Within r²SCAN, D019 Ni3Sn (uniaxial strain ∥ [1-100]: +2.4%, transverse dimensions constant) is found to have a mean distance to the nearest neighbour of 2.546 Å, a shortest distance from Sn to its first shell of neighbours of 2.624 Å and a longest distance from Sn to its first shell of neighbours of 2.673 Å.

Within r²SCAN, TiVCoAl(1 1 0) (F-43m) (slab thickness = 4.2 Å) is found to have a mean distance to the nearest neighbour of 2.395 Å, a distance between the film's outermost nuclei of 2.556 Å and a shortest distance between two atoms of 2.279 Å.

Within r²SCAN, CaScCu2Ga2(11-20) (P-3m1) (slab thickness = 6.4 Å) is found to have a mean distance to the nearest neighbour of 2.599 Å, a distance between the film's outermost nuclei of 4.489 Å and a shortest distance between two atoms of 2.424 Å.

Within r²SCAN, ScAu4Sn (P6/mmm) (with the lattice vectors of YAu4Sn) is found to have a mean distance to the nearest neighbour of 2.881 Å and a mean distance from the Sc site to its 14 nearest neighbours of 3.126 Å.

CaCrMnP2 (I-4m2) (+3% (100) biaxial strain, out-of-plane dimension fixed) was studied in GGA-PBEsol, where its mean distance to the nearest neighbour equals 2.437 Å, its shortest distance from Ca to its first shell of neighbours equals 3.068 Å and its longest distance from Ca to its first shell of neighbours equals 3.278 Å.

Within r²SCAN, Mg4Zn3O7 (R-3m) (-3% (0001) biaxial strain, out-of-plane dimension fixed) is found to have a mean distance to the nearest neighbour of 2.063 Å, a shortest distance from Zn to its first shell of neighbours of 2.094 Å and a longest distance from Zn to its first shell of neighbours of 2.102 Å.

Within HSE, K4InBr5(0 0 1) (I4/m) (slab thickness = 6.5 Å) is found to have a mean distance to the nearest neighbour of 3.220 Å, a distance between the film's outermost nuclei of 3.462 Å and a shortest distance between two atoms of 3.069 Å.

Within GGA-PBEsol, YbVO3(0 0 1) (Pnma) (slab thickness = 7.8 Å) is found to have a mean distance to the nearest neighbour of 1.949 Å, a distance between the film's outermost nuclei of 6.990 Å and a shortest distance between two atoms of 1.756 Å.

Within r²SCAN, NbGe(0 0 1) (P2_13) (slab thickness = 7.6 Å) is found to have a mean distance to the nearest neighbour of 2.659 Å, a distance between the film's outermost nuclei of 5.991 Å and a shortest distance between two atoms of 2.625 Å.

1T-ZrTe2 (P-3m1) (+1.6% uniaxial strain along [1-100], other dimensions held) was studied in r²SCAN+D3(BJ), where its mean distance to the nearest neighbour equals 2.905 Å, its shortest distance from Zr to its first shell of neighbours equals 2.905 Å and its longest distance from Zr to its first shell of neighbours equals 2.916 Å.

Within r²SCAN, NiCuAl2(11-20) (R3m) (slab thickness = 5.5 Å) is found to have a mean distance to the nearest neighbour of 2.393 Å, a distance between the film's outermost nuclei of 4.348 Å and a shortest distance between two atoms of 2.303 Å.

Within HSE, CaLaAgS2Se (Cmcm) (with the lattice vectors of PbLaAgS2Se) is found to have a mean distance to the nearest neighbour of 2.684 Å and a mean distance from the Ca site to its 8 nearest neighbours of 3.183 Å.

Within r²SCAN, the (001) surface of NbNiGe (I4/mmm) (19.3 Å film) is found to have a mean distance to the nearest neighbour of 2.499 Å, a distance between the film's outermost nuclei of 16.87 Å and a shortest distance between two atoms of 2.399 Å.

Within GGA-PBEsol, ZnY2SiN4 (I-42m) (on the lattice of ZnY2GeN4) is found to have a mean distance to the nearest neighbour of 1.965 Å and a mean distance from the Si site to its 4 nearest neighbours of 1.802 Å.

wurtzite beryllium monoxide (strained +1.8% in shear between [0001] and [1-100]) was studied in r²SCAN, where its mean distance to the nearest neighbour equals 1.640 Å, its shortest distance from Be to its first shell of neighbours equals 1.639 Å and its longest distance from Be to its first shell of neighbours equals 1.654 Å.

Within r²SCAN+D3(BJ), BiTlSe3 (R3m) (with the lattice vectors of BiInSe3) is found to have a mean distance to the nearest neighbour of 2.819 Å and a mean distance from the Tl site to its 6 nearest neighbours of 2.858 Å.

Within GGA-PBEsol, ErTiSi(0 0 1) (P4/nmm) (slab thickness = 7.5 Å) is found to have a mean distance to the nearest neighbour of 2.744 Å, a distance between the film's outermost nuclei of 5.105 Å and a shortest distance between two atoms of 2.653 Å.

W2Mo2S7Se (P3m1) (+1.5% (0001) biaxial strain, out-of-plane dimension fixed) was studied in r²SCAN+D3(BJ), where its mean distance to the nearest neighbour equals 2.425 Å, its shortest distance from Mo to its first shell of neighbours equals 2.407 Å and its longest distance from Mo to its first shell of neighbours equals 2.518 Å.

CaAg2ZnF8(0 1 0) (C2/m) (slab thickness = 3.4 Å) was studied in r²SCAN, where its mean distance to the nearest neighbour equals 2.056 Å, its distance between the film's outermost nuclei equals 2.450 Å and its shortest distance between two atoms equals 1.936 Å.

The (100) surface of BaPdO3 (C2/m) (14.6 Å film) was studied in HSE, where its mean distance to the nearest neighbour equals 2.128 Å, its distance between the film's outermost nuclei equals 12.89 Å and its shortest distance between two atoms equals 1.980 Å.

Within r²SCAN, Sn4SSe3 (Pmmm) (on the lattice of Pb4SSe3) is found to have a mean distance to the nearest neighbour of 3.043 Å and a mean distance from the Sn site to its 6 nearest neighbours of 3.065 Å.

Within HSE, monoclinic copper germanium sulphide (strained +1.12% in shear between [001] and [010]) is found to have a mean distance to the nearest neighbour of 2.244 Å, a shortest distance from Ge to its first shell of neighbours of 2.186 Å and a longest distance from Ge to its first shell of neighbours of 2.330 Å.

α-Sr2VO4 (+3% (001) biaxial strain, out-of-plane dimension fixed) was studied in r²SCAN, where its mean distance to the nearest neighbour equals 2.131 Å, its shortest distance from Sr to its first shell of neighbours equals 2.554 Å and its longest distance from Sr to its first shell of neighbours equals 2.767 Å.

Within r²SCAN, RbBeCl3 (Cmc2_1) (uniaxial strain ∥ [001]: +2.4%, transverse dimensions constant) is found to have a mean distance to the nearest neighbour of 2.277 Å, a shortest distance from Rb to its first shell of neighbours of 3.371 Å and a longest distance from Rb to its first shell of neighbours of 3.880 Å.

Within HSE, LiBa4TaNb2O12 (I4/mmm) (on the lattice of LiSr4TaNb2O12) is found to have a mean distance to the nearest neighbour of 2.127 Å and a mean distance from the Ba site to its 12 nearest neighbours of 2.842 Å.